Calculated properties

Within r²SCAN, ZrAsS (P4/nmm) is found to have a unit cell volume (Z = 2) of 110.5 Å³. FeRuIr6 (Cmmm) was studied in HISS (remark: not the ground state; doubtful), where its volume of the unit cell equals 219.2 Å³ and its number of formula units Z equals 2.